With r²SCAN, we obtain for hexagonal calcium oxide (CaO) (space group P6₃/mmc) a root-mean-square displacement of Ca along one axis at 298 K of 0.080 Å and a root-mean-square displacement of O along one axis at 298 K of 0.087 Å.
Calculations on cubic CrCu₆O₈ (space group Pm3̄) with r²SCAN+U yield a root-mean-square displacement of Cu along one axis at 298 K of 0.073 Å, a root-mean-square displacement of Cr along one axis at 298 K of 0.069 Å and a root-mean-square displacement of O along one axis at 298 K of 0.081 Å.
Calculations on spinel MnLu₂Se₄ with r²SCAN+rVV10 yield a root-mean-square displacement of Lu along one axis at 298 K of 0.102 Å, a root-mean-square displacement of Mn along one axis at 298 K of 0.107 Å and a root-mean-square displacement of Se along one axis at 298 K of 0.100 Å.
With r²SCAN, we obtain for orthorhombic NaLaC₂O₆ (space group Pmc2₁) a root-mean-square displacement of Na along one axis at 298 K of 0.123 Å, a root-mean-square displacement of La along one axis at 298 K of 0.076 Å, a root-mean-square displacement of C along one axis at 298 K of 0.086 Å and a root-mean-square displacement of O along one axis at 298 K of 0.109 Å.